Simulation summary

GGA-PBEsol run on TiHfZr2O8 (P1, #1) finished: energy of mixing from ZrTiO4 and ZrHfO4 in the Pc structure = 14.06 meV/atom